First-principles data

Np2Ti2O5S2 in #139
functional: DFT-r2SCAN
volume: 16 Å³ per atom

Sr3P6O6N8 in #147, Mn on the Sr site, Wyckoff 2d, x = 1/3, y = 2/3, z = 0.12
functional: r2SCAN with HSE06 band edges
remark: further charges may be stable
zero phonon line (hole capture at charge -2): 4.50 eV
relaxation energy (hole capture at charge -2): 2.02 eV
mean phonon energy (hole capture at charge -2): 55 meV
classical barrier to nonradiative capture (hole capture at charge -2): 0.76 eV
emission peak if radiative (hole capture at charge -2): 2.48 eV
emission width at 300 K (hole capture at charge -2): 0.88 eV

EuCuP(10-11) surface in #194, top layer a half layer of Eu, then Cu
functional: DFT-r2SCAN
outer atoms move out from slab middle (Eu): -0.25 Å

Y2SiGe in #38
functional: DFT-r2SCAN
formation energy: -1.0 eV per atom

SnGe2SeTe2 in #8, ε_[010] = -1.5%, uniaxial
functional: HSE06@PBE
theoretical smallest direct gap: 0.719 eV

CsNiP3O9 in #146
functional: DFT-HSE06
theoretical least direct gap: 6.23 eV

Ca3Rh2 in #148
functional: DFT-r2SCAN
interband ε2 (0.5 eV): 47
interband ε2 (0.75 eV): 32
interband ε2 (1 eV): 31
interband ε2 (1.25 eV): 24
interband ε2 (1.5 eV): 20
interband ε2 (2 eV): 13

Rb2CaMgSb2 in #115
functional: DFT-PBEsol
volume: 36 Å³ per atom

Ti3Ta2V4WO20 in #8
functional: r2SCAN+U
theoretical band gap: 1.4 eV

ZrRh4Ga3 in #166
functional: DFT-r2SCAN
formation energy: -0.8 eV per atom

C18H14O4S3 in #4
functional: r2SCAN+rVV10
electron mass (along b): 5.4 m_e
electron mass (at 9° from a): 27 m_e

Si2ON2 in Cmc21, V on Si's site
functional: r2SCAN with HSE06 band edges
zero phonon line (hole capture at charge -1): 3.63 eV
relaxation energy (hole capture at charge -1): 0.86 eV
mean phonon energy (hole capture at charge -1): 105 meV
lower bound on the Huang Rhys factor (hole capture at charge -1): 8.2
classical barrier to nonradiative capture (hole capture at charge -1): 2.21 eV
emission peak if radiative (hole capture at charge -1): 2.77 eV